LaRh2NiGa4 intermetallic (R-3m, no. 166), (10-10) face, 6.0 Å thick film
functional: PBEsol
WF: 4.04 eV